formula & space group & observed & method & result \\
\hline
La2Pt4Sn3Bi & P-4m2 & - & r²SCAN & energy above the convex hull 78 meV/atom; E_coh per atom 5.15 eV per atom; electronic DOS g(EF) 0.58 per eV per atom; γ_band 13.6 mJ/(mol K²); density ρ 11.51 g/cc; spin-orbit-corrected formation energy per atom -0.848 eV per atom \\
SrMgSi2 & Pnma & - & r²SCAN & energy above the convex hull 33 meV/atom; E_coh per atom 3.59 eV per atom; electronic DOS g(EF) 0.29 per eV per atom; γ_band 2.72 mJ/(mol K²); density ρ 3.07 g/cc \\
CeTcSi & Pnma & - & r²SCAN & energy above the convex hull 0.0 meV/atom; E_coh per atom 5.61 eV per atom; electronic DOS g(EF) 1.21 per eV per atom; γ_band 8.58 mJ/(mol K²); density ρ 8.03 g/cc \\
MgAgAs & F-43m & - & r²SCAN & energy above the convex hull 57 meV/atom; E_coh per atom 2.87 eV per atom; electronic DOS g(EF) 0.002 per eV per atom; γ_band 0.012 mJ/(mol K²); density ρ 5.54 g/cc \\
HfZrNi & Cm & - & r²SCAN & energy above the convex hull 40 meV/atom; E_coh per atom 5.86 eV per atom; electronic DOS g(EF) 0.91 per eV per atom; γ_band 6.45 mJ/(mol K²); density ρ 9.84 g/cc; spin-orbit-corrected formation energy per atom -0.298 eV per atom \\
Li3Pd3Al2 & R3m & - & r²SCAN & energy above the convex hull 0.0 meV/atom; E_coh per atom 3.70 eV per atom; electronic DOS g(EF) 0.33 per eV per atom; γ_band 6.16 mJ/(mol K²); density ρ 5.99 g/cc \\
ScZrAu6 & Pmm2 & - & r²SCAN & energy above the convex hull 2 meV/atom; E_coh per atom 4.40 eV per atom; electronic DOS g(EF) 0.38 per eV per atom; γ_band 7.20 mJ/(mol K²); density ρ 15.11 g/cc; spin-orbit-corrected formation energy per atom -0.640 eV per atom \\
Bi2Cu2ScO4S2 & I4/mmm & - & r2SCAN+rVV10 & energy above the convex hull 39 meV/atom; E_coh per atom 4.73 eV per atom; electronic DOS g(EF) 0.22 per eV per atom; γ_band 5.8 mJ/(mol K²); density ρ 7.23 g/cc; spin-orbit-corrected formation energy per atom -1.458 eV per atom \\
Zr10C9 & C2/c & - & r²SCAN & energy above the convex hull 0.0 meV/atom; E_coh per atom 7.59 eV per atom; electronic DOS g(EF) 0.22 per eV per atom; γ_band 9.9 mJ/(mol K²); density ρ 6.46 g/cc \\
Hf6MoFe5 & Cmmm & - & r²SCAN & energy above the convex hull 111 meV/atom; E_coh per atom 5.66 eV per atom; electronic DOS g(EF) 0.60 per eV per atom; γ_band 17.0 mJ/(mol K²); density ρ 12.5 g/cc; spin-orbit-corrected formation energy per atom -0.081 eV per atom \\
Na3Ce2MgS6 & C2/m & - & r²SCAN & energy above the convex hull 8 meV/atom; E_coh per atom 4.42 eV per atom; electronic DOS g(EF) 0.89 per eV per atom; γ_band 25.1 mJ/(mol K²); density ρ 3.43 g/cc \\
Ni3Cu4Zn & C2/m & - & r²SCAN & energy above the convex hull 39 meV/atom; E_coh per atom 3.90 eV per atom; electronic DOS g(EF) 0.55 per eV per atom; γ_band 10.40 mJ/(mol K²); density ρ 9.20 g/cc \\
Zr3Cu4Ge4 & Immm & - & r²SCAN & energy above the convex hull 16 meV/atom; E_coh per atom 4.90 eV per atom; electronic DOS g(EF) 0.44 per eV per atom; γ_band 11.3 mJ/(mol K²); density ρ 7.86 g/cc \\
MgMnAu4 & P4/mmm & - & r²SCAN & energy above the convex hull 9 meV/atom; E_coh per atom 3.49 eV per atom; electronic DOS g(EF) 0.31 per eV per atom; γ_band 4.38 mJ/(mol K²); density ρ 13.97 g/cc; spin-orbit-corrected formation energy per atom -0.388 eV per atom \\
Mn3ReO6 & P1 & - & r2SCAN+U & energy above the convex hull 31 meV/atom; electronic DOS g(EF) 0.06 per eV per atom; γ_band 1.3 mJ/(mol K²); density ρ 6.75 g/cc; spin-orbit-corrected formation energy per atom -1.930 eV per atom \\
Sc10Ga3Te3 & P-62m & - & r²SCAN & energy above the convex hull 25 meV/atom; E_coh per atom 4.29 eV per atom; electronic DOS g(EF) 0.57 per eV per atom; γ_band 21.6 mJ/(mol K²); density ρ 4.99 g/cc; spin-orbit-corrected formation energy per atom -0.811 eV per atom \\
Ba2PdGe3 & Fmmm & - & r²SCAN & energy above the convex hull 0.0 meV/atom; E_coh per atom 4.04 eV per atom; electronic DOS g(EF) 0.54 per eV per atom; γ_band 7.56 mJ/(mol K²); density ρ 6.10 g/cc \\
RaNp2F11 & Ibam & - & r2SCAN+U & energy above the convex hull 0.0 meV/atom; electronic DOS g(EF) 0.75 per eV per atom; γ_band 24.6 mJ/(mol K²); density ρ 5.25 g/cc; total DOS at the Fermi energy calculated with SOC 0.75 per eV per atom \\
HgV2Se4 & C2/m & - & r2SCAN+rVV10 & energy above the convex hull 135 meV/atom; E_coh per atom 3.72 eV per atom; electronic DOS g(EF) 0.31 per eV per atom; γ_band 5.04 mJ/(mol K²); density ρ 5.85 g/cc; spin-orbit-corrected formation energy per atom -0.649 eV per atom \\
Ca2Ir3PdSi4 & P-4m2 & - & r²SCAN & energy above the convex hull 63 meV/atom; E_coh per atom 5.74 eV per atom; electronic DOS g(EF) 0.55 per eV per atom; γ_band 13.1 mJ/(mol K²); density ρ 8.62 g/cc; spin-orbit-corrected formation energy per atom -0.900 eV per atom \\
CaYS2 & P6_3/mmc & - & r²SCAN & energy above the convex hull 73 meV/atom; E_coh per atom 5.32 eV per atom; electronic DOS g(EF) 0.34 per eV per atom; γ_band 3.24 mJ/(mol K²); density ρ 3.63 g/cc \\
Hf3AuIn2 & P4/mmm & - & r²SCAN & energy above the convex hull 43 meV/atom; E_coh per atom 4.88 eV per atom; electronic DOS g(EF) 0.55 per eV per atom; γ_band 7.74 mJ/(mol K²); density ρ 12.96 g/cc; spin-orbit-corrected formation energy per atom -0.342 eV per atom \\
MgMn2Fe2(PO4)4 & Pm & - & r2SCAN+U & energy above the convex hull 72 meV/atom; electronic DOS g(EF) 0.21 per eV per atom; γ_band 12.8 mJ/(mol K²); density ρ 3.52 g/cc \\
ordered Zr2.5Ti0.5Ru2 & P4/mmm & - & r²SCAN & energy above the convex hull 35 meV/atom; E_coh per atom 6.40 eV per atom; electronic DOS g(EF) 0.43 per eV per atom; γ_band 5.05 mJ/(mol K²); density ρ 8.42 g/cc \\
W2CoP3 & C2/m & - & r²SCAN & energy above the convex hull 79 meV/atom; E_coh per atom 5.53 eV per atom; electronic DOS g(EF) 0.42 per eV per atom; γ_band 6.00 mJ/(mol K²); density ρ 10.35 g/cc; spin-orbit-corrected formation energy per atom -0.380 eV per atom \\
VRu2Pd & P4/mmm & - & r²SCAN & energy above the convex hull 110 meV/atom; E_coh per atom 5.45 eV per atom; electronic DOS g(EF) 0.83 per eV per atom; γ_band 7.80 mJ/(mol K²); density ρ 10.95 g/cc \\
Rh2Ga3 & I4/mmm & - & r²SCAN & energy above the convex hull 103 meV/atom; E_coh per atom 4.43 eV per atom; electronic DOS g(EF) 0.59 per eV per atom; γ_band 7.00 mJ/(mol K²); density ρ 9.83 g/cc \\
Mg5NiRh4 & P4/mmm & - & r²SCAN & energy above the convex hull 16 meV/atom; E_coh per atom 3.90 eV per atom; electronic DOS g(EF) 0.43 per eV per atom; γ_band 10.1 mJ/(mol K²); density ρ 6.75 g/cc \\
LaNi3Cu2 & P6/mmm & Sommerfeld coefficient 16.14 mJ/(mol K²) (Haucke compound, polycrystal, low-temperature calorimetry) & r²SCAN & energy above the convex hull 1 meV/atom; E_coh per atom 4.50 eV per atom; electronic DOS g(EF) 0.56 per eV per atom; γ_band 7.98 mJ/(mol K²); density ρ 8.47 g/cc \\
MoCo4Ni15 & P4/mmm & - & r²SCAN & energy above the convex hull 45 meV/atom; E_coh per atom 4.69 eV per atom; electronic DOS g(EF) 1.13 per eV per atom; γ_band 53.2 mJ/(mol K²); density ρ 9.27 g/cc \\
Fe6ZnP4 & Amm2 & - & r²SCAN & energy above the convex hull 90 meV/atom; E_coh per atom 4.16 eV per atom; electronic DOS g(EF) 0.45 per eV per atom; γ_band 11.7 mJ/(mol K²); density ρ 6.71 g/cc \\
CuGa & P6/mmm & - & r²SCAN & energy above the convex hull 25 meV/atom; E_coh per atom 3.46 eV per atom; electronic DOS g(EF) 0.31 per eV per atom; γ_band 1.48 mJ/(mol K²); density ρ 7.35 g/cc \\